crystal & symmetry & theory & remark & net magnetic moment [μB per formula unit] \\
\hline
gadolinium monosilicide & Pnma, orthorhombic & DFT-HSE06 & other calculations of this phase find no net moment & 7.39 \\